DFT results

Task: estimate the DD-r2SCANH result for KAlSiO₄ (space group P6₃).
Answer: minimum direct energy gap less the fundamental gap with the dielectric-dependent hybrid DD-r²SCANH 0.08 eV